Calculated properties

| Crystal | Symmetry | Theory | Result |
|---|---|---|---|
| Ba3HfO9Zr2 | P4/mmm | DFT-r2SCAN | unit cell volume 221.0 Å³; number of formula units Z 1; volume per atom 14.73 Å³ |
| MnNi9Zn2 | P4/mmm | DFT-r2SCAN | unit cell volume (Z = 1) 132.5 Å³ |
| Al20CaV2 | Fd-3m | DFT-r2SCAN | unit cell volume (184 atoms) 3003 Å³ |
| AlAsBSb | R3m | DFT-PBE | unit cell volume (hexagonal axes, Z = 3) 258.9 Å³; volume per atom 21.57 Å³ |
| AlCo8NbTa2 | C2/m | DFT-PBEsol | unit cell volume 286.5 Å³; number of atoms in the cell 24 |
| Cu3Ga2Hf2Ni | P3m1 | DFT-r2SCAN | unit cell volume 117.3 Å³; number of atoms in the cell 8 |
| MoN2Ti2V | Imm2 | DFT-HSE06 | unit cell volume 140.0 Å³; number of atoms in the cell 12; volume per atom 11.67 Å³ |
| low cristobalite (O2Si) | - | PET-OMat-S (machine-learned potential) | unit cell volume (Z = 4) 183.8 Å³ |
| Ba2O6SnTi | Pmm2 | DFT-PBEsol | unit cell volume (10 atoms) 134.3 Å³ |
| F6Rb2Si | Fm-3m | SevenNet-0 (machine-learned potential) | unit cell volume (36 atoms) 635.8 Å³ |
| Al3GaN4 | P-43m | rVV10 | unit cell volume (8 atoms) 88.36 Å³ |
| AsBr5Mg2Mn2 | R-3m | r2SCAN+U+rVV10 | unit cell volume (hexagonal axes, 60 atoms) 1516 Å³ |
| MgO8RuS2 | C2/m | DFT-HSE06 | unit cell volume (24 atoms) 269.0 Å³ |
| CuPtS2Sb | Cmc21 | DFT-r2SCAN | unit cell volume 382.6 Å³; number of formula units Z 4 |
| CrZn15Ge16P32 | I-4 | DFT-r2SCAN | unit cell volume (128 atoms) 2554 Å³; volume per atom 19.95 Å³ |
| AuBaNaS4Sn | I-4 | r2SCAN+rVV10 | unit cell volume (Z = 2) 402.2 Å³ |